Calculated properties

Calculations on tetragonal Ag₂BeGeTe₄ (No. 82) with r²SCAN yield a cell volume V of 459.2 Å³, a number of formula units Z of 2 and a volume per atom of 28.70 Å³. Calculations on orthorhombic GdCo₂Ni₄Si₄ (No. 38) with r²SCAN yield a cell volume V (22 atoms) of 273.5 Å³ and a volume per atom of 12.43 Å³.